Within the Bethe-Salpeter equation (on r2SCAN's bands), RbAsF6 (space group R-3) is found to have a total oscillator strength of the first bright exciton of 2.00 per nm³, a height of the lowest singlet exciton above the lowest triplet of 426.6 meV, a best-polarised oscillator strength of the first bright exciton of 3.0 per nm³, a binding energy of the lowest singlet exciton by the Bethe-Salpeter equation of 3.547 eV and a height of the first bright exciton above the lowest singlet of 1082 meV.

RbAlMo2O8 (space group P-3m1) was studied in the Bethe-Salpeter equation (on r2SCAN's bands), where its total oscillator strength of the first bright exciton equals 0.32 per nm³, its height of the lowest singlet exciton above the lowest triplet equals 457.3 meV, its best-polarised oscillator strength of the first bright exciton equals 0.5 per nm³, its binding energy of the lowest singlet exciton by the Bethe-Salpeter equation equals 2.422 eV, its height of the first bright exciton above the lowest singlet equals 452 meV and its separation of the lowest singlet from the first that isn't dark equals 155 meV.